First-principles data

PbTe3 (space group P4/mmm) | r2SCAN meta-GGA | unit-cell volume (4 atoms): 134.9 Å³
PdS5 (space group C2/m) | TM | unit cell volume (12 atoms): 233.0 Å³
wurtzite cuprous hydride | PBE+D3 | volume of the unit cell: 30.72 Å³ | number of formula units Z: 2
Ru4SiPd (space group P-6m2) | DFT (PBE) | cell volume V: 84.58 Å³ | number of atoms in the cell: 6
Ag2CuIn (space group P3m1) | DFT (PBEsol) | unit-cell volume (12 atoms): 206.0 Å³
Sr2ThTe4 (space group I-42d) | r2SCAN+rVV10 | cell volume V: 922.0 Å³ | number of atoms in the cell: 28 | volume per atom: 32.93 Å³
Hf3TaFe8 (space group R3m) | r2SCAN meta-GGA | conventional cell volume (hexagonal axes, Z = 3): 511.2 Å³ | volume per atom: 14.20 Å³
Pb3Zn4S5Se2 (space group R3m) | r2SCAN meta-GGA | unit-cell volume (hexagonal axes, 42 atoms): 1082 Å³
Bi2SbS (space group R-3m) | r2SCAN meta-GGA | cell volume V (hexagonal axes, 12 atoms): 342.8 Å³
Li3F2 (space group R-3m) | r2SCAN+rVV10 | unit cell volume (hexagonal axes): 152.2 Å³ | number of atoms in the cell: 15 | volume per atom: 10.15 Å³
MgSi2Se5 (space group C2/m) | r2SCAN+rVV10 | unit cell volume: 778.9 Å³ | number of formula units Z: 4
Mg2ZnIn (space group Cmmm) | r2SCAN meta-GGA | volume of the unit cell: 161.8 Å³ | number of atoms in the cell: 8
Cu4VPCl6 (space group F-43m) | r2SCAN+U | unit cell volume: 1117 Å³ | number of atoms in the cell: 48
MgNiIn2 (space group Cmcm) | r2SCAN meta-GGA | unit cell volume (Z = 4): 306.2 Å³ | volume per atom: 19.14 Å³
K2Al2O2TeS (space group Pmm2) | r2SCAN meta-GGA | unit cell volume (8 atoms): 178.0 Å³
SrLaMnNbO6 (space group Pc) | r2SCAN+U | unit cell volume: 265.0 Å³ | number of atoms in the cell: 20